First-principles data

Crystal, Symmetry, Functional, Result
CaLaY2, R-3m, r2SCAN, cell volume (hexagonal axes) 435.0 Å³; number of atoms in the cell 12
ScIr3B, Pm-3m, r²SCAN+rVV10, unit-cell volume 69.20 Å³; number of formula units Z 1
BGa₂Ti₆, "P6̄2m, no. 189", PET-OMAD-S (machine-learned potential), volume of the conventional unit cell (9 atoms) 133.9 Å³
Ni4Cu2GeSi, P4/mmm, r2SCAN, unit cell volume 88.56 Å³; number of atoms in the cell 8; volume per atom 11.07 Å³
CaRu2SiAs, I4mm, r²SCAN+rVV10, unit cell volume (10 atoms) 171.4 Å³; volume per atom 17.14 Å³
PS₃Zn, "C2/m, no. 12", r²SCAN+rVV10+SOC, cell volume V (Z = 4) 395.7 Å³
BaSrCuO3, Imm2, SevenNet-0+D3(BJ) (machine-learned potential), volume of the unit cell 190.5 Å³; number of atoms in the cell 12
Na2Ca3PuO6, C2/m, r2SCAN, volume of the unit cell 327.8 Å³; number of formula units Z 2
GePt₅Y, "P4/mmm, no. 123", r2SCAN, unit-cell volume (Z = 1) 118.5 Å³
Ge₃Ta₅Ti, "R3, no. 146", HSE06, unit-cell volume (hexagonal axes) 482.5 Å³; number of formula units Z 3
STeTl, "P2₁, no. 4", r²SCAN+rVV10, volume of the unit cell 379.8 Å³; number of formula units Z 4
CGe₅PbSi₄Sn, "R3, no. 146", r2SCAN, unit cell volume (hexagonal axes) 770.4 Å³; number of formula units Z 3; volume per atom 21.40 Å³
HfO₂, "C2/m, no. 12", r2SCAN, unit-cell volume (Z = 6) 257.5 Å³
ZrHfSiGe, Pmm2, PBE, volume of the unit cell 149.0 Å³; number of formula units Z 2
SrCa2P2, P-3m1, r2SCAN, unit cell volume (Z = 1) 143.2 Å³; volume per atom 28.64 Å³
HfLa₂N₂O₂, "Pbam, no. 55", r2SCAN, unit cell volume (14 atoms) 211.8 Å³
CuPdSn₄, "P4/mmm, no. 123", HSE06, volume of the conventional unit cell 135.1 Å³; number of atoms in the cell 6
Al₅Au₂Mg₃, "P1̄, no. 2", r2SCAN, volume of the conventional unit cell (Z = 4) 734.0 Å³
CoN₄VW, "P3m1, no. 156", r2SCAN, conventional cell volume 62.37 Å³; number of formula units Z 1; volume per atom 8.910 Å³
Hf3TiIn2Al2, I4mm, r2SCAN, conventional cell volume 309.5 Å³; number of atoms in the cell 16
Hg₃Se₅TeZn₃, "C2/m, no. 12", PBEsol, unit cell volume 518.7 Å³; number of formula units Z 2; volume per atom 21.61 Å³
CsO₂Yb, "R3̄m, no. 166", HSE06, "unit cell volume (hexagonal axes, Z = 3) 210.8 Å³"
ScInO3, R3c, PBEsol, unit cell volume (hexagonal axes) 363.1 Å³; number of formula units Z 6
BaCa₂Sr₂Te₅, "C2/m, no. 12", MACE-MPA-0 (machine-learned potential), unit cell volume 742.3 Å³; number of formula units Z 2